Calculated properties

Calculations on B1 O1 Ti3 (Cmcm, no. 63) with DFT-r2SCAN yield a net magnetic moment of 0.00 μB/formula unit.

Calculations on the Fe-Co-Pd compound FeCoPd₄ (P2₁/m, no. 11) with DFT-r2SCAN (remark: another spin order may be lower) yield a magnetic moment of 6.44 μB/formula unit.